crystal, symmetry, functional, heat of formation [eV atom⁻¹]
CuNi₆O₈, Immm, r²SCAN, -1.08